Calculations on a-Ta0.95Hf0.05O2.475 with r2SCAN (remark: a learned potential made the glass) yield a static k value of 20.441. With r2SCAN, we obtain for a-Ge0.3Si0.3Se0.4 (remark: a learned potential made the glass) a static k value of 12.375. Calculations on a-Al0.69La0.31O1.5 with r2SCAN (remark: a learned potential made the glass) yield a static k value of 13.887. Calculations on a-Si0.61Sr0.39O1.61 with r2SCAN (remark: a learned potential made the glass) yield a static k value of 8.390. Calculations on a-Al0.59Hf0.41OxNy (N/(N+O) = 0.26) with r2SCAN (remark: a learned potential made the glass) yield a static k value of 14.848. With r2SCAN, we obtain for a-Si0.88Al0.12OxNy (N/(N+O) = 0.74) (remark: a learned potential made the glass) a static k value of 7.941. Calculations on amorphous Hf80Si20 oxide with r2SCAN (remark: a learned potential made the glass) yield a static k value of 15.021. Calculations on amorphous Zn51Sn49 oxide with r2SCAN (remark: a learned potential made the glass) yield a static k value of 14.0. With r2SCAN, we obtain for a-Al0.54Ca0.46O1.27 (remark: a learned potential made the glass) a static k value of 10.451. Calculations on amorphous Si78Al22 oxynitride with 62% N with r2SCAN (remark: a learned potential made the glass) yield a static k value of 8.019. Calculations on a-Zr0.3333O0.6667 with r2SCAN (remark: a learned potential made the glass) yield a static permittivity relative to vacuum, ε_r(ω → 0) of 21.55 and an ε_∞ of 4.72. With r2SCAN, we obtain for amorphous Al51Hf29Ti20 oxide (remark: a learned potential made the glass) a static k value of 14.105.